DFT results

| formula | space group | system | functional | frequency of the softest zone-centre optic mode with a machine-learning interatomic potential (negative when imaginary) [cm^-1] | ω_max(Γ) (MLIP, no LO-TO splitting) [cm^-1] | phonon ω_min over cell-doubling q (ML potential, < 0 if imaginary) [cm^-1] | most negative phonon frequency (MLIP, 0 if no imaginary modes) [cm^-1] | maximum phonon frequency (machine-learning potential) [cm^-1] | MLIP-predicted mean phonon wavenumber [cm^-1] |
|---|---|---|---|---|---|---|---|---|---|
| monoclinic CuRuO3 | P2/m, No. 10 | - | PET-OMat, harmonic, on a structure that the potential relaxed and DFT didn't | 12 | 701 | 4 | 0 | 701 | 358 |
| triclinic Zr27Ti26C54As | P-1, No. 2 | element: As | a learned potential, harmonic, on a structure that the potential relaxed and DFT didn't | 71 | 695 | 68 | 0 | 705 | 409 |